First-principles data

formula, space group, method, remark, result
YSc2Al9, P6_3/mmc, DFT-r2SCAN, -, total magnetic moment per formula unit 0.00 μB
Pb3ZrF10, Cmcm, PBE0, -, net magnetic moment per formula unit 0.00 μB
NbMn2Pt9, P4/mmm, DFT-r2SCAN, -, net moment 9.89 μB per formula unit
MoAsF6, R-3, DFT-PBEsol, another spin order may be lower, total spin moment 3.00 μB per formula unit